DFT results

PW91 run on Ga1 Li1 (#227) finished: conventional cell volume = 246.0 Å³, number of formula units Z = 8
r²SCAN run on Ac2 O9 Zr3 (#165) finished: cell volume V (Z = 2) = 424.2 Å³, volume per atom = 15.15 Å³
GGA-PBEsol run on Al1 Ga2 In1 O6 (#8) finished: volume of the conventional unit cell = 221.5 Å³, number of formula units Z = 2, volume per atom = 11.07 Å³
rev-vdW-DF2 run on ScRhTe (F-43m) finished: conventional cell volume (Z = 4) = 252.9 Å³, volume per atom = 21.07 Å³
r²SCAN run on CoPdO3 (R3c) finished: unit cell volume (hexagonal axes, Z = 6) = 296.4 Å³
r²SCAN run on Cr1 Nb1 W2 (#216) finished: unit cell volume = 245.1 Å³, number of atoms in the cell = 16
r²SCAN run on Ca1 Pt2 Ti2 (#139) finished: volume of the conventional unit cell (Z = 2) = 200.8 Å³
r2SCAN+rVV10 run on Fe2 Ni1 Pt3 (#12) finished: conventional cell volume (Z = 2) = 162.6 Å³
optB88-vdW run on CuInI4 (R-3m) finished: conventional cell volume (hexagonal axes, Z = 6) = 1225 Å³
r²SCAN run on Be1 Co2 Fe1 (#123) finished: conventional cell volume (Z = 1) = 40.68 Å³, volume per atom = 10.17 Å³
r2SCAN+D3(BJ) run on C7H5Cl2NO2 (#2) finished: unit cell volume = 384.0 Å³, number of atoms in the cell = 34, volume per atom = 11.29 Å³
r²SCAN run on Mo1 S1 Sb2 (#2) finished: unit-cell volume = 391.4 Å³, number of atoms in the cell = 16, volume per atom = 24.46 Å³